Computed values

LiRu2Tl (I4/mmm) was studied in r²SCAN (remark: another spin order may be lower), where its total magnetic moment equals 3.11 μB per formula unit.